Formula	Symmetry	Method	Calculated E_gap with SO coupling [eV]
PtZrSi3	P2/m	r2SCAN	0.00
RuPd4Pt15	P4/mmm	r2SCAN	0.00
Au2Ca3Sb2	C2/m	r²SCAN+rVV10	0.00
GaAu2Cu6	C2/m	r2SCAN	0.00
HfSc5N5	C2/m	r2SCAN	0.00
AuRh2La4	I-42d	r2SCAN	0.00
AlCmO3	R-3c	r2SCAN	3.43
Ca3TlCs4Br12	Im-3m	HSE06	0.63